Computed values

With r2SCAN, we obtain for Al2 Ge1 Se1 [I4̄2d] a volume of the conventional unit cell of 378.4 Å³ and a number of formula units Z of 4.

With HISS, we obtain for FePt2Co [Pmmm] (remark: doubtful: the cell isn't fully relaxed) a volume of the unit cell of 57.78 Å³, a number of formula units Z of 1 and a volume per atom of 14.44 Å³.

Calculations on Cs2 H4 Sr1 [I4/mmm] with vdW-DF2 yield a cell volume V (Z = 2) of 377.8 Å³.

With PBE, we obtain for Co2 Ni1 Si2 V1 [P2₁/m] a unit-cell volume of 139.3 Å³ and a number of formula units Z of 2.